First-principles data

formula	space group	system	method	density of electronic states g(E) within roughly 0.2 eV on either side of the Fermi level [states/eV per atom]
TiPt2S3Se3	P3m1	under biaxial strain of -1.5% in the (0001) plane	rev-vdW-DF2	0.138